Calculated properties

Gd3BiO3 (C2/m) by r2SCAN shifted to the HSE06 gap -> refractive index at 589 nm (at 13° from a) 3.09, refractive index at 589 nm (along b) 3.62, refractive index at 589 nm (at 41° from c) 4.00
Ag1 Cl4 K2 Na1 (Imma, orthorhombic) by r2SCAN+rVV10 -> hole mass (along b) 1.8 m_e, hole mass (along a) 6.0 m_e, hole mass (along c) 39 m_e
As1 Ca1 F1 Mg1 O4 (C2/c, monoclinic), Mn replacing Mg (Mn_{Mg}) by r2SCAN with HSE06 band edges -> transition level above valence band (+2/+1) 1.80 eV, transition level below conduction band (+2/+1) 4.51 eV, transition level above valence band (+1/0) 3.06 eV, transition level below conduction band (+1/0) 3.25 eV
Be2 Mg1 S3 (Cc, monoclinic) by r2SCAN (remark: without LO-TO splitting) -> highest zone-center phonon 560 cm⁻¹
Ga3 Ir2 Sr4 (C2/m, monoclinic) by r2SCAN -> elastic constant (C11) 62.4 GPa, elastic constant (C12) 38.0 GPa, elastic constant (C13) 25.1 GPa, elastic constant (C22) 97.4 GPa, elastic constant (C23) 26.4 GPa, elastic constant (C33) 67.8 GPa
Ba1 Cr2 O8 Sr1 (R3̄, rhombohedral) by r2SCAN (remark: without LO-TO splitting) -> highest zone-center phonon 959 cm⁻¹
Pd1 S6 Ta2 (C2/m, monoclinic) by r2SCAN+rVV10 -> shear modulus 27.6 GPa, Young's modulus 69.7 GPa, Poisson ratio 0.26, density 6.25 g/cm³, hydrostatic bulk modulus 34.3 GPa, universal anisotropy index 4.9
Bi3SbTe6 (C2/m) by HSE06+D3 -> volume 31.9 Å³ per atom
Ag2 Al1 As1 S4 (P1, triclinic) by r2SCAN (remark: signs depend on the cell's orientation) -> piezoelectric stress coefficient (e21) -0.02 C/m², piezoelectric stress coefficient (e22) 0.07 C/m², piezoelectric stress coefficient (e23) 0.00 C/m², piezoelectric stress coefficient (e24) 0.04 C/m², piezoelectric stress coefficient (e25) 0.05 C/m², piezoelectric stress coefficient (e26) 0.25 C/m²
europium(II) borohydride (Eu(BH₄)₂) (Fdd2, orthorhombic) by r2SCAN -> hole mass (along c) 33 m_e, hole mass (along b) 40 m_e, hole mass (along a) 44 m_e
magnesium nitrate (Mg(NO₃)₂) (Pa3̄, cubic) by r2SCAN -> mean phonon frequency (Mg) 295 cm-1, mean phonon frequency (N) 964 cm-1, mean phonon frequency (O) 499 cm-1
Y₃GaO₆ (110)/CaMnO₃ (001) heterointerface by r2SCAN+rVV10 with HSE06 band edges -> valence offset (film less substrate) -0.15 eV, conduction offset (film less substrate) 3.38 eV
SnTe (110) covered by CaZrO₃ (100) by r2SCAN+rVV10 -> work of separation 0.58 J/m², shortest distance across 2.18 Å, interface dipole -0.94 eV
a-Ti₀.₈Zr₀.₂O₂–Si₃Ge interface by dielectric-dependent PBE0 (remark: a learned potential made the glass; this method failed its lab check) -> calculated insulator gap 4.780 eV
gamma-tantalum oxynitride, holes by HSE06 + spin-orbit coupling -> Seebeck coefficient at 900 K (doping 1e+18 per cm³) 801 μV/K, Seebeck coefficient at 900 K (doping 1e+19 per cm³) 602 μV/K, Seebeck coefficient at 900 K (doping 1e+20 per cm³) 404 μV/K, Seebeck coefficient at 900 K (doping 1e+21 per cm³) 204 μV/K
Cl5 H1 Hg1 Rb2 (Cmc2₁, orthorhombic) by r2SCAN+rVV10 -> energy above hull 29 meV/atom, cohesive energy 2.71 eV/atom, density 3.73 g/cm³, formation energy with spin-orbit coupling -1.456 eV/atom
TiRh (P4/mmm) by r2SCAN -> mean Bader basin volume (Ti) 9.6 Å³, mean Bader basin volume (Rh) 19.8 Å³
chalcopyrite Ga₂AsP by r2SCAN -> quadrupole coupling size (As) 3.67 MHz, highest NQR line (As) 1.83 MHz, field gradient Vzz (P) 0.21 ×10²¹ V/m², field gradient's asymmetry (P) 0.00
Al1 Bi1 Ge1 O5 (C2/c, monoclinic) by r2SCAN -> electrons per atom (filled shells, Ge 4s) 0.5, band centre from the valence band top (filled shells, Ge 4s) -7.64 eV, electrons per atom (filled shells, Ge 4p) 1.0, band centre from the valence band top (filled shells, Ge 4p) -4.66 eV, electrons per atom (filled shells, O 2p) 5.1, band centre from the valence band top (filled shells, O 2p) -2.90 eV
indium monoselenide (InSe) (C2/m, monoclinic), (4 0 3̄)-oriented surface by r2SCAN+rVV10 (remark: may be polar) -> surface energy 0.42 J/m²
NaAl(SO4)2 (C2/m) by r2SCAN -> field gradient Vzz (Na) -0.87 ×10²¹ V/m², field gradient's asymmetry (Na) 0.67, quadrupole coupling size (Na) 2.18 MHz, highest NQR line (Na) 1.17 MHz, field gradient Vzz (Al) -0.77 ×10²¹ V/m², field gradient's asymmetry (Al) 0.76
Ge4SiSe6 (Cc) by r2SCAN + spin-orbit coupling -> valence spin splitting 62 meV, conduction spin splitting 68 meV
Zr3Pd3Al2 (P63/mcm) by r2SCAN -> mean Bader basin volume (Zr) 16.2 Å³, mean Bader basin volume (Pd) 24.4 Å³, mean Bader basin volume (Al) 10.5 Å³
In1 O12 P3 Zr2 (R3̄c, rhombohedral) by r2SCAN -> electron effective mass 3.90 electron masses
Pb2 S6 Tb1 U1 (R3, rhombohedral) by r2SCAN+rVV10 -> net moment without 4f moments 0.00 μB per formula unit
calcium metaniobate (CaNb₂O₆) (C2/m, monoclinic) by MACE-MPA-0 (machine-learned potential) -> bulk modulus 90 GPa
Br1 I1 O1 Sr2 (C2/m, monoclinic) by r2SCAN + spin-orbit coupling -> r2SCAN gap with the coupling 4.09 eV
NaGdCu2F8 (I422), u: 8.7, double counting: following, bands: r2scan, kelvin: 600 by r2SCAN+DMFT at 600 K with U = 8.7 eV, paramagnetic -> paramagnet's largest lasting local moment along one axis by DMFT 0.93 μB, largest instantaneous local moment along one axis by DMFT 0.97 μB
Ca1 Pb1 Sr1 (Pnma, orthorhombic), +2.4% shear strain between [010] and [001] by r2SCAN -> mean distance to the nearest neighbour 3.298 Å, shortest distance from Sr to its first shell of neighbours 3.487 Å, longest distance from Sr to its first shell of neighbours 4.006 Å
C₂H₁₀MgN₈O₄ (P2₁/c, monoclinic) by r2SCAN+rVV10 -> bulk modulus 30 GPa
Br2 Cl4 K2 Mn1 (I4/mmm, tetragonal) by vdW-DF2 -> magnetic moment 0.33 μB per atom
Ga1 Mg4 Zn2 (R3̄m, rhombohedral) by r2SCAN (remark: elastically unstable) -> elastic constant (C11) 73.5 GPa, elastic constant (C12) 46.9 GPa, elastic constant (C13) 26.3 GPa, elastic constant (C33) 78.5 GPa, elastic constant (C44) 15.4 GPa, elastic constant (C14) -15.3 GPa